When SiWO$_5$ (I4mm, #107) is calculated with CHGNet 0.3.0 (machine-learned potential), the unit cell volume (14 atoms) is 210.9 Å³ and the volume per atom is 15.07 Å³.